First-principles data

Calculations on Sn<sub>3</sub>Pd<sub>6</sub>Sr<sub>2</sub>Ba (space group C2/m) with DFT (PBEsol) yield an avg. distance from Ba to its 14 NNs of 3.513 Å and an avg. distance from Sr to its 14 NNs of 3.501 Å.